DFT results

compound  symmetry  method  result
Sr3Au3Sn  C2/m  DFT-r2SCAN  main component V_zz of the EFG tensor at Sn 12.8 ×10²¹ V/m²; EFG asymmetry (Sn) 0.32
La2NiIr4As3  P-4m2, No. 115  DFT-r2SCAN  main component V_zz of the EFG tensor at La -2.21 ×10²¹ V/m²; La NQCC (absolute value) 11.0 MHz; max. NQR freq. (La) 2.33 MHz; main component V_zz of the EFG tensor at Ni -0.96 ×10²¹ V/m²; EFG asymmetry (Ni) 0.06
RbPaSeS2  P4/mmm, No. 123  r2SCAN+rVV10  main component V_zz of the EFG tensor at Se -1.26 ×10²¹ V/m²; EFG asymmetry (Se) 0.00; main component V_zz of the EFG tensor at S -1.14 ×10²¹ V/m²; EFG asymmetry (S) 0.44; S NQCC (absolute value) 1.91 MHz; max. NQR freq. (S) 0.988 MHz
SrMg2Al2  I4/mmm, No. 139  DFT-r2SCAN  main component V_zz of the EFG tensor at Sr 3.19 ×10²¹ V/m²; EFG asymmetry (Sr) 0.00; Sr NQCC (absolute value) 23.6 MHz; max. NQR freq. (Sr) 3.93 MHz; main component V_zz of the EFG tensor at Mg -0.43 ×10²¹ V/m²; EFG asymmetry (Mg) 0.00
Cu2CdGeTe2S2  C2, No. 5  DFT-r2SCAN  main component V_zz of the EFG tensor at Ge -2.13 ×10²¹ V/m²; EFG asymmetry (Ge) 0.33; Ge NQCC (absolute value) 10.1 MHz; max. NQR freq. (Ge) 1.66 MHz; main component V_zz of the EFG tensor at Te 45.7 ×10²¹ V/m²; EFG asymmetry (Te) 0.23
CsCo2PaO6  Cmcm  r2SCAN+U  main component V_zz of the EFG tensor at Cs -13.3 ×10²¹ V/m²; EFG asymmetry (Cs) 0.95; Cs NQCC (absolute value) 1.10 MHz; max. NQR freq. (Cs) 0.213 MHz; main component V_zz of the EFG tensor at Co 8.83 ×10²¹ V/m²; EFG asymmetry (Co) 0.77
Na2In(CO3)(PO4)  P2_1/m, No. 11  DFT-r2SCAN  main component V_zz of the EFG tensor at Na 0.91 ×10²¹ V/m²; EFG asymmetry (Na) 0.90; Na NQCC (absolute value) 2.28 MHz; max. NQR freq. (Na) 1.28 MHz; main component V_zz of the EFG tensor at In 2.77 ×10²¹ V/m²; EFG asymmetry (In) 0.62
Gd6Al2SiS14  P3, No. 143  DFT-r2SCAN  main component V_zz of the EFG tensor at Si -0.40 ×10²¹ V/m²; EFG asymmetry (Si) 0.00
LiWPt6  P4/mmm, No. 123  DFT-r2SCAN  main component V_zz of the EFG tensor at Li 0.05 ×10²¹ V/m²; EFG asymmetry (Li) 0.00; Li NQCC (absolute value) 0.051 MHz; max. NQR freq. (Li) 0.025 MHz; main component V_zz of the EFG tensor at W 1.89 ×10²¹ V/m²; EFG asymmetry (W) 0.00
Ti8CN7  Fm-3m, No. 225  DFT-r2SCAN  main component V_zz of the EFG tensor at C 0.00 ×10²¹ V/m²
Ca2Fe2Si2N  C2/m, No. 12  DFT-r2SCAN  main component V_zz of the EFG tensor at Ca 0.53 ×10²¹ V/m²; EFG asymmetry (Ca) 0.70; Ca NQCC (absolute value) 0.524 MHz; max. NQR freq. (Ca) 0.107 MHz; main component V_zz of the EFG tensor at Fe 1.09 ×10²¹ V/m²; EFG asymmetry (Fe) 0.78
KRhNp2S4  Cmcm, No. 63  DFT-r2SCAN  main component V_zz of the EFG tensor at K -0.80 ×10²¹ V/m²; EFG asymmetry (K) 0.22; K NQCC (absolute value) 1.17 MHz; max. NQR freq. (K) 0.589 MHz; main component V_zz of the EFG tensor at Rh -6.70 ×10²¹ V/m²; EFG asymmetry (Rh) 0.63
Zn2MnO3  Cc, No. 9  r2SCAN+U  main component V_zz of the EFG tensor at Mn 0.66 ×10²¹ V/m²; EFG asymmetry (Mn) 0.64; Mn NQCC (absolute value) 5.30 MHz; max. NQR freq. (Mn) 1.49 MHz
HfZr2Co  Pnma, No. 62  DFT-r2SCAN  main component V_zz of the EFG tensor at Hf -11.4 ×10²¹ V/m²; EFG asymmetry (Hf) 0.88; Hf NQCC (absolute value) 927 MHz; max. NQR freq. (Hf) 182 MHz; main component V_zz of the EFG tensor at Zr 5.77 ×10²¹ V/m²; EFG asymmetry (Zr) 0.34
Sr2RhIrN2  Pmmm, No. 47  DFT-r2SCAN  main component V_zz of the EFG tensor at Sr -4.27 ×10²¹ V/m²; EFG asymmetry (Sr) 0.17; Sr NQCC (absolute value) 31.5 MHz; max. NQR freq. (Sr) 5.24 MHz; main component V_zz of the EFG tensor at Rh -16.0 ×10²¹ V/m²; EFG asymmetry (Rh) 0.13
RhSbSe  Pmn21  DFT-r2SCAN  main component V_zz of the EFG tensor at Rh 1.54 ×10²¹ V/m²; EFG asymmetry (Rh) 0.77; main component V_zz of the EFG tensor at Sb 35.0 ×10²¹ V/m²; EFG asymmetry (Sb) 0.17; Sb NQCC (absolute value) 459 MHz; max. NQR freq. (Sb) 137 MHz